Formula, Space group, System, Method, Remark, Result
Mn3Rh2Se8, C2/m, -, hybrid DFT (HSE06), not the ground state, largest spin moment on one atom 4.569 μB
Mg4S2I3Br, Cm, on the lattice of Mg4Se2I3Br, PET-OMat-S+D3(BJ) (machine-learned potential), -, shear modulus (Hill average) 9.64 GPa; Young's modulus (Hill average) 23.77 GPa; Poisson's ratio (Hill average) 0.233